Task: estimate the r2SCAN with HSE06 band edges result for the oxygen self-interstitial in pyrochlore thulium titanate (in the growth that favours it most) (remark: further charges may be stable).
Answer: defect formation energy E^f for a mid-gap Fermi level 0.73 eV

Task: estimate the r2SCAN with HSE06 band edges result for the nitrogen self-interstitial in Ca₄TiN₄ (P-1) (in the growth that favours it most).
Answer: defect formation energy E^f for a mid-gap Fermi level 1.52 eV

Task: estimate the r2SCAN with HSE06 band edges result for a sulfur-site vacancy in β-strontium hafnium sulfide (site 4c at 0.48 0.25 0.59, in the growth that favours it most) (remark: further charges may be stable).
Answer: defect formation energy E^f for a mid-gap Fermi level -0.05 eV

Task: estimate the r2SCAN+rVV10 with HSE06 band edges result for Ga on Cu's site in CuGa2AsTe2 (I-4m2) (in the growth that favours it most) (remark: further charges may be stable).
Answer: defect formation energy E^f for a mid-gap Fermi level 1.31 eV

Q: What does r2SCAN+rVV10 with HSE06 band edges give for sulfur at the selenium position in epsilon-gallium(II) selenide (site 2g at 0 0 0.35, in the growth that favours it most)?
A: The defect formation energy E^f for a mid-gap Fermi level is 0.05 eV.

Q: What does r2SCAN with HSE06 band edges give for O on F's site in CsSbF6 (R-3) (in the growth that favours it most)?
A: The defect formation energy E^f for a mid-gap Fermi level is 2.01 eV.

Q: What does r2SCAN+rVV10 with HSE06 band edges give for interstitial Sb in ScSbSe3 (R3m) (in the growth that favours it most) (remark: further charges may be stable)?
A: The defect formation energy E^f for a mid-gap Fermi level is 2.33 eV.

Task: estimate the r2SCAN with HSE06 band edges result for O vacancy in BaV2TeO8 (P21/c) (site 4e at 0.37 0.54 0.95, in the growth that favours it most) (remark: further charges may be stable).
Answer: defect formation energy E^f for a mid-gap Fermi level 0.94 eV

Task: estimate the r2SCAN with HSE06 band edges result for oxygen at the nitrogen position in 4H-aluminum nitride (site 2b at 1/3 2/3 0.06, in the growth that favours it most).
Answer: defect formation energy E^f for a mid-gap Fermi level -0.29 eV

Task: estimate the r2SCAN+rVV10 with HSE06 band edges result for nitrogen at the selenium position in ordered W₀.₈₇₅Mo₀.₁₂₅Se₂ (P-6m2) (site 6n at 0.83 0.17 0.13, in the growth that favours it most).
Answer: defect formation energy E^f for a mid-gap Fermi level 1.03 eV

Task: estimate the r2SCAN with HSE06 band edges result for a beryllium-site vacancy in ordered BeSiAs₁.₅P₀.₅ (C2) (in the growth that favours it most) (remark: further charges may be stable).
Answer: defect formation energy E^f for a mid-gap Fermi level 1.95 eV

Task: estimate the r2SCAN with HSE06 band edges result for copper on the aluminum site in AgCuAl₂O₄ (P-6m2) (in the growth that favours it most) (remark: further charges may be stable).
Answer: defect formation energy E^f for a mid-gap Fermi level 0.47 eV